DFT results

We ran HSE06 on EuMg2Sb2 (P-3m1) (remark: in its own antiferromagnetic order) and found that its total spin moment is 0.00 μB per formula unit.

When BGaMnO₄ (#37) is calculated with r²SCAN, the total magnetic moment is 0.00 μB per formula unit.

We ran r²SCAN on the molybdenum carbide Mo₇C₂ (#139) and found that its total magnetic moment is 0.00 μB/formula unit.

When PuCl3 (P63/m) is calculated with LDA+U, the total magnetic moment is 5.0 μB/formula unit.